PBE predicts that hexagonal lithium iridium oxide (Li8IrO6) (space group P6_3cm) has a volume of the unit cell (Z = 2) of 295.7 Å³.

r2SCAN gives hexagonal intermetallic Y3In (space group P6_3/mmc) a volume of the unit cell (Z = 2) of 233.4 Å³.

r2SCAN gives InAl4Sb5 (space group I-4m2) a volume of the unit cell of 610.6 Å³ and a number of formula units Z of 2.

PBEsol predicts that hexagonal intermetallic FeCo2Ni (space group P-6m2) has a volume of the unit cell (4 atoms) of 42.16 Å³.

HSE06 predicts that Nb3W2Mo (space group P2/m) has a volume of the unit cell (6 atoms) of 99.54 Å³.

PET-OMAD-S (machine-learned potential) predicts that Li3InGa (space group R3m) has a volume of the unit cell (hexagonal axes) of 248.7 Å³ and a number of formula units Z of 3.

PET-OMAD-S (machine-learned potential) predicts that monoclinic BeZnCd2S2Se2 (space group Pm) has a volume of the unit cell of 175.0 Å³ and a number of formula units Z of 1.

LDA gives tetragonal Ga3B4P7 (space group I-4m2) a volume of the unit cell (Z = 2) of 408.6 Å³.

r2SCAN+rVV10 gives monoclinic CuVO2(OH)2 (space group C2/c) a volume of the unit cell of 291.8 Å³ and a number of atoms in the cell of 32.

PBEsol predicts that orthorhombic intermetallic FeNi5 (space group Cmmm) has a volume of the unit cell (12 atoms) of 126.1 Å³.

r2SCAN+rVV10 gives rhombohedral cesium rubidium potassium iodide (Cs2RbKI4) (space group R-3m) a volume of the unit cell (hexagonal axes) of 1221 Å³, a number of atoms in the cell of 24 and a volume per atom of 50.88 Å³.

PBEsol predicts that rhombohedral intermetallic AgCd (space group R-3m) has a volume of the unit cell (hexagonal axes) of 109.2 Å³ and a number of atoms in the cell of 6.